DFT results

| compound | symmetry | method | remark | result |
|---|---|---|---|---|
| BiLiRb2 | Cmcm, #63 | r²SCAN | - | volume of the unit cell 664.9 Å³; number of atoms in the cell 16 |
| Cu3Ni3Co2 | P4mm, #99 | EAM (force field) | - | volume of the unit cell 90.56 Å³; number of atoms in the cell 8 |
| PbSn3Mg2As4 | Pm, #6 | GGA-PBEsol | - | volume of the unit cell (Z = 1) 241.7 Å³ |
| ordered CdS0.5Se0.5 | P3m1, #156 | GGA-PBEsol | - | volume of the unit cell 105.1 Å³; number of atoms in the cell 4 |
| SnGeSi6 | Pm | CHGNet 0.3.0 (machine-learned potential) | - | volume of the unit cell 180.5 Å³; number of formula units Z 1; volume per atom 22.56 Å³ |
| Ga4ScBN6 | P3m1, #156 | GGA-PBEsol | - | volume of the unit cell 131.4 Å³; number of atoms in the cell 12 |
| Fe4ZnCaLi4O10 | Cm, #8 | r²SCAN | - | volume of the unit cell 464.8 Å³; number of atoms in the cell 40 |
| Cd3BeS2Te2 | Fmm2, #42 | r²SCAN | - | volume of the unit cell 850.1 Å³; number of atoms in the cell 32 |
| Hf3P2S3 | P-62m, #189 | SevenNet-l3i5 (machine-learned potential) | - | volume of the unit cell (8 atoms) 154.6 Å³ |
| ZnAu3Zr | C2/m, #12 | r²SCAN | - | volume of the unit cell 353.8 Å³; number of atoms in the cell 20 |
| Ta3YN6 | Ia-3, #206 | GGA-PBEsol | - | volume of the unit cell 979.2 Å³; number of formula units Z 8 |
| Ba2Ag3In | Cm | r²SCAN | - | volume of the unit cell 350.9 Å³; number of atoms in the cell 12; volume per atom 29.24 Å³ |
| IrInBi | F-43m | PET-OMAD-S (machine-learned potential) | - | volume of the unit cell 272.5 Å³; number of atoms in the cell 12 |
| boron trioxide-II | - | GGA-PBEsol | - | volume of the unit cell 149.6 Å³; number of atoms in the cell 20 |
| InAgBa2 | P21/m, #11 | r²SCAN | - | volume of the unit cell 312.5 Å³; number of atoms in the cell 8 |
| PbGe | P63/mmc, #194 | PET-MAD-S 1.6 (machine-learned potential) | doubtful: it relaxed to a cell whose proportions differ from the given one's by over 8% | volume of the unit cell 108.0 Å³; number of formula units Z 2; volume per atom 26.99 Å³ |